Computed values

When Zr2O(AsO4)2 (Cmce) is calculated with DFT (r2SCAN), the unit cell volume is 749.3 Å³ and the number of atoms in the cell is 52.
When rhombohedral ordered Mg0.2Zn0.8S0.4Se0.6 (R3m) is calculated with MACE-MPA-0 (machine-learned potential), the unit cell volume (hexagonal axes) is 688.7 Å³ and the number of atoms in the cell is 30.
When orthorhombic C1 N5 Nb6 (Amm2) is calculated with PET-MAD-S 1.6 (machine-learned potential), the unit cell volume is 279.4 Å³ and the number of formula units Z is 2.
We ran GFN1-xTB (tight binding) on orthorhombic ordered Al0.75In0.25P0.5As0.5 (Fmm2) and found that its unit cell volume is 720.3 Å³ and its number of atoms in the cell is 32.
When orthorhombic Al1 Ge1 Pt1 Y1 (Cmcm) is calculated with DFT-PBEsol, the unit cell volume (16 atoms) is 303.5 Å³.
When orthorhombic Ag1 Cu3 (Pmmn) is calculated with DFT (r2SCAN), the unit cell volume is 103.7 Å³ and the number of atoms in the cell is 8.
When PbCdO3·H2O (Amm2) is calculated with DFT (r2SCAN), the unit cell volume (Z = 2) is 188.5 Å³ and the volume per atom is 11.78 Å³.
We ran DFT (r2SCAN) on cubic Nb1 V1 W2 (Fm-3m) and found that its unit cell volume (Z = 4) is 250.7 Å³.
We ran DFT (r2SCAN) on monoclinic Al3 B1 O6 (P21) and found that its unit cell volume is 164.8 Å³ and its number of formula units Z is 2.
We ran DFT (r2SCAN) on Hf2PbC MAX phase and found that its unit cell volume (Z = 2) is 143.6 Å³ and its volume per atom is 17.95 Å³.
We ran PW91 on CSi2O6 (C222) and found that its unit cell volume is 213.3 Å³ and its number of atoms in the cell is 18.
When tetragonal Al1 La2 Mn1 O6 (P4/mmm) is calculated with DFT-PBEsol, the unit cell volume (Z = 1) is 110.5 Å³ and the volume per atom is 11.05 Å³.
When orthorhombic Ba1 O3 Ti1 (Amm2) is calculated with DFT-PBE, the unit cell volume (10 atoms) is 135.0 Å³.
When orthorhombic Br1 Cl1 Pb1 (Cmmm) is calculated with DFT (r2SCAN), the unit cell volume (12 atoms) is 431.6 Å³.
When monoclinic Mn1 N5 Y4 (C2/m) is calculated with r2SCAN+U, the unit cell volume is 542.4 Å³ and the number of atoms in the cell is 40.
When NaCl-type LiF is calculated with SevenNet-0 (machine-learned potential), the unit cell volume is 68.32 Å³, the number of formula units Z is 4 and the volume per atom is 8.541 Å³.
When YNi2Al2 (I4/mmm) is calculated with DFT-PBEsol, the unit cell volume (Z = 4) is 319.9 Å³.
When trigonal As2 Cl1 I1 Te2 (P3m1) is calculated with PBE+D3(BJ), the unit cell volume is 171.3 Å³ and the number of formula units Z is 1.
When hexagonal Ca2 O3 Zr1 (P63/mmc) is calculated with r2SCANh, the unit cell volume is 153.8 Å³ and the number of atoms in the cell is 12.
When monoclinic Li1 O6 Sc1 Si2 (P21/c) is calculated with DFT (r2SCAN), the unit cell volume (40 atoms) is 440.4 Å³ and the volume per atom is 11.01 Å³.
When beta-CuCl is calculated with DFT-PBE, the unit cell volume is 80.52 Å³ and the number of atoms in the cell is 4.
When C8H7Cl4N2O2 (P21/m) is calculated with HSE06+D3(BJ), the unit cell volume is 548.0 Å³ and the number of formula units Z is 2.
We ran DFT (r2SCAN) on orthorhombic Ca2 Co1 Ge4 Ni1 (Amm2) and found that its unit cell volume (Z = 2) is 291.0 Å³ and its volume per atom is 18.19 Å³.
When B19 MoPt is calculated with vdW-DF, the unit cell volume is 63.67 Å³ and the number of atoms in the cell is 4.